First-principles data

Crystal & Symmetry & System & Method & Remark & Result \\
\hline
intermetallic WRh3 & P6_3/mmc & - & PBEsol & - & basal-plane ρe-ph at room temperature 20.48 micro-ohm cm; phonon contribution to the c-axis resistivity at room temperature 16.96 micro-ohm cm; e-ph coupling constant 0.372; mean free path le of conduction electrons at room temperature 6.992 nm \\
PSSc4SeTe & P2/m & - & BEEF-vdW & doubtful: it includes the strain energy of another functional's geometry & E_f -1.55 eV per atom \\
Na3Mg6Al(PO4)6 & R-3c & - & r2SCAN & without LO-TO splitting & highest optical phonon frequency at Γ 1147 cm⁻¹ \\
tantalum germanide (Ta5Ge3) & I4/mcm & at 300 K & r2SCAN & metallic, and in good metals electrons carry most of the heat; the lattice part leaves out scattering by electrons, so may be too high & electronic thermal conductivity LσT at room temperature (Wiedemann–Franz) 22 W/mK; κL 7.1 W/mK; lattice thermal conductivity κ_pure of isotopically pure material 7.3 W/mK; phonon thermal conductivity κph in grains of size 100 nm 4.7 W/mK; lattice thermal diffusivity αL 3.0 mm²/s; CV/V 2.38 MJ/(m³ K); heat-capacity-weighted anharmonic linewidth (% of frequency) 0.74 \\
Pd3Sn on top of AlGaN2(10-10) & - & - & r2SCAN & - & interface energy E_int 1.89 J m-2 \\
bismuth magnesium scandium oxide (BiMgSc2O6) & R3 & - & r2SCAN & - & effective mass of electrons 6.20 mₑ \\
TiNiSn(110) [F-43m] grown on GaSb(110) [F-43m] & - & - & r2SCAN+rVV10 with HSE06 band edges & - & valence band offset of the film with respect to the substrate -0.20 eV; conduction band offset of the film with respect to the substrate -0.22 eV \\
zinc blende gallium arsenide & - & Zn-As pair (Zn(Ga)–As(Ga)) & HSE06 & - & total spin moment for q = +1 0 Bohr magnetons; total spin moment for q = 0 1 Bohr magnetons; total spin moment for q = -1 0 Bohr magnetons \\
Na2DyYS4 & P2/m & - & r2SCAN & - & volume 22.6 Å3/atom \\
Li2VSiO5 & P4/nmm & - & r2SCAN+U & - & Pugh's ratio B/G 1.69; longitudinal sound velocity 7.98 km/s; transverse speed of sound 4.59 km/s; vm 5.10 km/s; T_Debye 706 K; minimal lattice thermal conductivity (k_min) 2.1 W/mK \\
YMg2Pt4Al & R-3m & - & r2SCAN & - & width of the hyperbolic frequency range 0.00 eV; average interband contribution to Im(ε) in the 800–2500 nm range 48 \\
ClO4PbRe & Pmn2_1 & - & r2SCAN & - & energy spacing of the two uppermost valence bands 0.14 eV \\
aluminum & Pm-3n & - & r2SCAN & - & E_f 0.09 eV per atom \\
Cs2RbPaSe4 & P2/m & - & r2SCAN+rVV10 shifted to the HSE06 gap & - & computed absorption edge offset above Eg 0.30 eV; direct absorption onset at α = 10 μm⁻¹ 2.99 eV; linear absorption coefficient (direct transitions, 589 nm) 0.00 per μm; η_max of an ideal 0.5 μm thick solar cell (direct transitions only) 10.9 % \\
intermetallic MgCuAu14 & P4/mmm & - & r2SCAN & - & average interband contribution to Im(ε) in the 800–2500 nm range 16 \\
CsSiB3O7 & Pna21 & - & r2SCAN & signs depend on the cell's orientation & ionic contribution to the clamped EO tensor element r33 -0.51 pm/V; ionic contribution to the clamped EO tensor element r23 0.47 pm/V; ionic contribution to the clamped EO tensor element r42 0.27 pm/V; ionic contribution to the clamped EO tensor element r51 0.36 pm/V; ionic contribution to the clamped EO tensor element r13 0.34 pm/V \\